Computed values

orthorhombic Hf3ZrTa8Sb3As (space group Pmm2) by r2SCAN meta-GGA -> volume of the conventional unit cell 311.7 Å³, number of formula units Z 1, volume per atom 19.48 Å³
orthorhombic ZrVN2 (space group Pmm2) by PET-OMat-S (machine-learned potential) -> unit cell volume 41.94 Å³, number of atoms in the cell 4
rhombohedral GaAl2BP4 (space group R3m) by PET-OMat-S (machine-learned potential) -> volume of the conventional unit cell (hexagonal axes, 24 atoms) 445.2 Å³
tetragonal Ba2Au4Zn3Al (space group P-4m2) by r2SCAN meta-GGA -> cell volume (10 atoms) 226.9 Å³
orthorhombic Y2InAl (space group Amm2) by MS1 -> unit cell volume 215.6 Å³, number of formula units Z 2
perovskite CuSeO3 (space group Pnma) by r2SCAN+U -> unit cell volume (Z = 4) 234.4 Å³, volume per atom 11.72 Å³
Pd2GeSi (space group Pmc21) by WC -> unit cell volume 123.4 Å³, number of formula units Z 2, volume per atom 15.43 Å³
cubic BaTiO3 (space group Pm-3m) by SevenNet-l3i5+D3(BJ) (machine-learned potential) -> cell volume 64.39 Å³, number of formula units Z 1
RuRhAl2 (space group P4/mmm) by DFT (PBEsol) -> conventional cell volume (4 atoms) 52.47 Å³
Mg3ZnSi3As6Te (space group R3) by r2SCANh -> volume of the unit cell (hexagonal axes, Z = 3) 1003 Å³, volume per atom 23.89 Å³
cubic NiGeC (space group F-43m) by MACE-MPA-0 (machine-learned potential) -> volume of the unit cell 139.3 Å³, number of formula units Z 4
rhombohedral NaFeO3 (space group R-3) by MACE-MPA-0+D3(BJ) (machine-learned potential) -> unit cell volume (hexagonal axes, Z = 6) 351.3 Å³
tetragonal LiBC (space group I41md) by r2SCAN meta-GGA -> unit cell volume (12 atoms) 81.36 Å³, volume per atom 6.780 Å³
orthorhombic Ir5NiGe3Si3 (space group Imm2) by DFT (PBEsol) -> cell volume V 346.5 Å³, number of atoms in the cell 24
orthorhombic Bi2Te2Se (space group Immm) by r2SCAN meta-GGA -> volume of the unit cell (10 atoms) 346.7 Å³
monoclinic Y2CoZn (space group P21/m) by r2SCAN meta-GGA -> cell volume V 175.7 Å³, number of atoms in the cell 8, volume per atom 21.96 Å³
alpha-AgVO3 by r2SCAN meta-GGA -> volume of the conventional unit cell (40 atoms) 577.1 Å³
triclinic Zn8InGa3Mg4 (space group P-1) by DFT (PBEsol) -> unit cell volume 271.7 Å³, number of formula units Z 1
monoclinic Mg2HgSe2Te (space group Cm) by WC -> unit cell volume 349.3 Å³, number of atoms in the cell 12
rhombohedral ZnSnAsSb (space group R3m) by DFT (PBEsol) -> unit-cell volume (hexagonal axes, Z = 3) 332.7 Å³
rhombohedral DyGaO3 (space group R3m) by r2SCAN meta-GGA -> unit cell volume (hexagonal axes) 186.2 Å³, number of formula units Z 3
monoclinic LiMgCrVO4 (space group P2/m) by r2SCAN+U -> cell volume V 74.00 Å³, number of atoms in the cell 8, volume per atom 9.250 Å³
triclinic CsNiO2 (space group P-1) by r2SCAN+U -> cell volume V (24 atoms) 523.2 Å³
cubic NaRuO2 (space group Fd-3m) by r2SCAN meta-GGA -> unit-cell volume (64 atoms) 681.0 Å³, volume per atom 10.64 Å³